Simulation summary

r2SCAN predicts that CaPt2Al3 (space group C2/m) has an E_hull of 37 meV per atom, an E_coh of 5.04 eV per atom, a N(EF) of 0.34 per eV per atom, a γ_band of 4.80 mJ/(mol K²), a ρ of 7.76 g/cm3 and a DFT+SOC formation energy of -0.984 eV per atom.